Computed values

Q: What does r2SCAN disordered spins give for iron monoaluminide (FeAl) [P4/mmm] (transition: Néel)?
A: The MFA antiferromagnetic ordering temperature T_N from disordered magnetic moments is 1670 K.